Compound, Space group, Method, Result
La₅AgZn₂, Ibam, r2SCAN, closest Zn–Zn contact distance 2.52 angstrom; minimum La–Zn interatomic distance 3.06 angstrom; minimum La–Ag interatomic distance 3.21 angstrom
TlCeZnSe₃, Cmcm, r2SCAN+rVV10, minimum Zn–Se interatomic distance 2.43 angstrom; minimum Ce–Se interatomic distance 2.96 angstrom; minimum Tl–Se interatomic distance 3.35 angstrom
BaSr₂CuF₈, P1̄, r2SCAN, minimum Cu–F interatomic distance 1.89 angstrom; minimum Sr–F interatomic distance 2.39 angstrom; minimum Ba–F interatomic distance 2.55 angstrom
Ba3ZrRu2O9, P63/mmc, r2SCAN, minimum Ru–O interatomic distance 2.00 angstrom; minimum Zr–O interatomic distance 2.09 angstrom; minimum Ba–O interatomic distance 2.87 angstrom